Crystal & Symmetry & Method & Result \\
\hline
Cd3S2Se & Imm2 & PET-OMAD-S (machine-learned potential) & cell volume V (12 atoms) 309.7 Å³ \\
Si-II & - & HSE06 & cell volume V 60.17 Å³; number of atoms in the cell 4; volume per atom 15.04 Å³ \\
IrSi2Zr & Pmc2_1 & PBEsol & cell volume V (8 atoms) 126.4 Å³ \\
L12 HfRh3 & - & PET-OMat-S (machine-learned potential) & cell volume V 61.08 Å³; number of formula units Z 1 \\
NaMnAlAs2 & Pmm2 & r2SCAN & cell volume V (5 atoms) 119.8 Å³ \\
Bi2NaNbSe6 & C2/m & SevenNet-l3i5 (machine-learned potential) & cell volume V (Z = 4) 1182 Å³ \\
Ba3S6Ti2 & I4/mmm & MACE-MPA-0 (machine-learned potential) & cell volume V (22 atoms) 572.8 Å³ \\
Ga2HgO4 & Fd-3m & HSEsol & cell volume V (Z = 8) 637.3 Å³; volume per atom 11.38 Å³ \\